Simulation summary

r2SCAN predicts that Al4 La4 S1 Se1 [C2/m, monoclinic] has a unit cell volume (20 atoms) of 527.8 Å³. LDA predicts that orthorhombic nickel germanide [Pnma, orthorhombic] has a unit cell volume of 101.3 Å³, a number of formula units Z of 4 and a volume per atom of 12.66 Å³. MACE-MPA-0 (machine-learned potential) gives Ge1 Hf1 O6 Zn2 [R3, rhombohedral] a unit cell volume (hexagonal axes) of 327.2 Å³, a number of formula units Z of 3 and a volume per atom of 10.91 Å³. r2SCAN gives Nb2 O1 Zr1 [P4/nmm, tetragonal] a unit cell volume of 121.7 Å³, a number of atoms in the cell of 8 and a volume per atom of 15.21 Å³.